Computed values

* cesium scandium double molybdate (CsScMo2O8) in P-3m1, barium substituting for cesium (BaCs): r2SCAN with HSE06 band edges (remark: further charges may be stable) no. of unpaired e⁻ (charge +1) 0.00, no. of unpaired e⁻ (charge 0) 1
* PtAs2 in Pa-3, Te on As's site, in the growth that favours it most: r2SCAN with HSE06 band edges (remark: further charges may be stable) defect formation energy at the valence band maximum (q = +1) 0.12 eV, defect formation energy at the valence band maximum (q = 0) 0.72 eV
* La2Cu7Al in P-4m2: r²SCAN principal EFG component V_zz at the La site -1.88 ×10²¹ V/m², electric field gradient asymmetry η at the lanthanum nucleus 0.70, magnitude of the La quadrupole coupling constant 9.36 MHz, highest nuclear quadrupole resonance frequency of lanthanum 1.90 MHz, principal EFG component V_zz at the Al site -1.14 ×10²¹ V/m², electric field gradient asymmetry η at the aluminum nucleus 0.00
* strontium magnesium diphosphate (SrMgP2O7) in P2_1/c: r²SCAN optical dielectric constant 2.57, ionic permittivity 4.44, optical index n 1.60, refractive index anisotropy (Δn) 0.008, normal-incidence reflectance below the band gap 0.054, electronic polarisability 11.5 Å³ per formula unit
* RhPt3Cu2 in P4/mmm: r²SCAN 400–700 nm absorption cross section per volume of a sphere in water in the small-particle limit 14 μm²/μm³, 700–1350 nm absorption cross section per volume of a sphere in water in the small-particle limit 2.7 μm²/μm³
* trigonal Er2O2Se (01-11) with an orthorhombic NdRhO3 (001) overlayer: r2SCAN+rVV10 work of separation 1.21 J/m^2, closest atomic contact across the interface 2.23 Å, interface dipole Δ -0.39 eV
* NiPd2Pt2 in I4/mmm: r²SCAN Ni 3d partial density of states at the Fermi level per eV per Ni atom 0.69, Pd 4d partial density of states at the Fermi level per eV per Pd atom 0.89, Pt 5d partial density of states at the Fermi level per eV per Pt atom 0.63
* GaN (0001) contacted by YB2: r2SCAN with HSE06 band edges (remark: this method failed its lab check) n-SBH 0.21 eV, p-SBH 2.94 eV